compound; space group; method; result
Fe5B2; Cmmm, No. 65; DFT-PBEsol; "unit cell volume 129.4 Å³; number of atoms in the cell 14"
chalcopyrite AgInSe2; -; DFT-PBE; "unit cell volume 463.4 Å³; number of formula units Z 4; volume per atom 28.96 Å³"
Cs2Hg2NiBr8; C2/m, No. 12; r2SCAN+rVV10; "volume of the unit cell (26 atoms) 845.8 Å³; volume per atom 32.53 Å³"
pyrite-type ZnS2; -; r2SCAN-L; "unit cell volume 211.4 Å³; number of atoms in the cell 12"
MgTaCo6; P4/mmm, No. 123; DFT-r2SCAN; "cell volume 96.61 Å³; number of atoms in the cell 8; volume per atom 12.08 Å³"
Sb8Se3; R-3m; r2SCAN+rVV10; "conventional cell volume (hexagonal axes, Z = 3) 964.6 Å³; volume per atom 29.23 Å³"
La2AgN; Cmcm, No. 63; DFT-r2SCAN; unit cell volume (16 atoms) 364.8 Å³
rock-salt SrSe; -; PBEsol+D3(BJ); "unit cell volume 229.3 Å³; number of formula units Z 4; volume per atom 28.66 Å³"
Sr4NiWO8; Cmmm; DFT-r2SCAN; "unit cell volume 386.7 Å³; number of formula units Z 2"
NiSi4; R-3m, No. 166; DFT-r2SCAN; "unit cell volume (hexagonal axes) 734.4 Å³; number of atoms in the cell 45"
TiGaSb; P4/nmm, No. 129; OFR2; "cell volume (6 atoms) 113.0 Å³; volume per atom 18.83 Å³"
cubic perovskite KPbCl3; -; DFT-r2SCAN; "volume of the conventional unit cell 180.0 Å³; number of formula units Z 1"
Pd2Ag2Al; I4/mmm; DFT-r2SCAN; "cell volume V (Z = 2) 155.1 Å³; volume per atom 15.51 Å³"
AuS2At; C2/m, No. 12; r2SCAN+D4; "cell volume V 211.2 Å³; number of formula units Z 2"
Sc2TaRh5B2; P4/mbm, No. 127; DFT-r2SCAN; "volume of the conventional unit cell (20 atoms) 274.0 Å³; volume per atom 13.70 Å³"
CuIn2PSe2; Cc, No. 9; DFT-HSE06; cell volume V (24 atoms) 605.3 Å³